- Zr8CN2 in C2/m: PET-OMAD-S (machine-learned potential) volume of the conventional unit cell (22 atoms) 382.1 Å³
- GdMnO3 in Pnma: r²SCAN+U+rVV10 unit cell volume (20 atoms) 230.8 Å³
- NaScAl6 in Fm-3m: DFT (PBEsol) cell volume 560.0 Å³, number of formula units Z 4, volume per atom 17.50 Å³
- NbSb2 in C2/m: DFT (PBE) volume of the conventional unit cell (Z = 4) 277.0 Å³
- HfTiSi4C6 in Cm: HISS volume of the unit cell 275.2 Å³, number of formula units Z 2
- AuBiAs6P8 in Pnma: r2SCAN meta-GGA conventional cell volume (64 atoms) 1532 Å³
- Li2NbO3 in Immm: r2SCAN meta-GGA unit cell volume (Z = 2) 109.7 Å³
- B7PAs2Sb4 in R3m: r2SCAN meta-GGA volume of the conventional unit cell (hexagonal axes, 42 atoms) 670.2 Å³